Computed values

1. PtWTe4 [R-3m]: rev-vdW-DF2 unit cell volume (hexagonal axes) 475.6 Å³, number of atoms in the cell 18, volume per atom 26.42 Å³